crystal; symmetry; theory; opposite-spin valence band edge below the VBM [eV]; opposite-spin conduction band edge above the CBM [eV]
N2PuSr; No. 166; DFT (r2SCAN); 1.14; 0.44